Computed values

Crystal & Space group & System & Method & Remark & Result \\
\hline
BeZn3Te4 & P-43m, cubic & temperature: 300 & hybrid DFT (HSE06) & - & largest principal value of the lattice thermal conductivity tensor at 300 K (HSE06, phonon BTE) 15.05 W/m·K; κ_L,avg (300 K, isotopically pure, BTE, HSE06) 15.84 W/m·K; τ_4ph⁻¹/τ_tot⁻¹ for heat-carrying phonons at T = 300 K (HSE06, Boltzmann equation) 13.9 %; mean free path above which phonons carry half of the heat at 300 K (Boltzmann transport, HSE06) 202.1 nm; a-axis lattice thermal conductivity at 300 K (BTE, HSE06) 15.05 W/m·K; κ_L along b at 300 K (BTE, HSE06) 15.05 W/m·K \\
Sn5Te6 & C2/m & temperature: 300 & hybrid DFT (HSE06) & without scattering by electrons; metallic, and in good metals electrons carry most of the heat; the lattice part leaves out scattering by electrons, so may be too high & largest principal value of the lattice thermal conductivity tensor at 300 K (HSE06, phonon BTE) 1.30 W/m·K; κ_L,avg (300 K, isotopically pure, BTE, HSE06) 1.04 W/m·K; a-axis lattice thermal conductivity at 300 K (BTE, HSE06) 1.10 W/m·K; κ_L along b at 300 K (BTE, HSE06) 0.96 W/m·K; HSE06 lattice thermal conductivity κ_lat in the c direction at 300 K from the phonon Boltzmann equation 1.20 W/m·K \\
CaAl2P2 & P63/mmc & - & hybrid DFT (HSE06) & - & largest principal value of the lattice thermal conductivity tensor at 300 K (HSE06, phonon BTE) 17.72 W/m·K \\